Calculated properties

Crystal & Symmetry & Method & Result \\
\hline
ordered FrI₀.₂Br₀.₈ & Immm & r²SCAN+rVV10 & electrons per atom (filled shells, I 5p) 5.7; band centre from the valence band top (filled shells, I 5p) -0.37 eV; electrons per atom (filled shells, Br 4p) 5.8; band centre from the valence band top (filled shells, Br 4p) -0.75 eV \\
Heusler Cu$_2$HfAl & - & r²SCAN & electrons per atom (filled shells, Cu 3d) 9.6; band centre from the Fermi level (filled shells, Cu 3d) -4.06 eV; electrons per atom (filled shells, Hf 5d) 3.4; band centre from the Fermi level (filled shells, Hf 5d) -3.13 eV; electrons per atom (filled shells, Al 3p) 2.7; band centre from the Fermi level (filled shells, Al 3p) -3.68 eV \\